Simulation summary

crystal, case, functional, heat of solution of Si on Al's site [eV], heat of solution of Si on Al's site at saturation [eV], change of volume by one atom of Si on Al's site [Å³]
φ-Mn₃Al₁₀, single silicon impurity atom, DFT-r2SCAN, -0.33, 0.04, -5.7